Computed values

ZrInGa2 [#119]; MS1; conventional cell volume: 149.9 Å³; number of atoms in the cell: 8; volume per atom: 18.73 Å³
Cd2Mg2SeTe3 [#160]; optB86b-vdW; cell volume (hexagonal axes): 782.9 Å³; number of formula units Z: 3; volume per atom: 32.62 Å³
CaMg2Pt2 [#139]; GGA-PBEsol; volume of the conventional unit cell: 202.1 Å³; number of formula units Z: 2; volume per atom: 20.21 Å³
MgNb2C [P63/mmc]; r²SCAN; unit cell volume (Z = 2): 128.1 Å³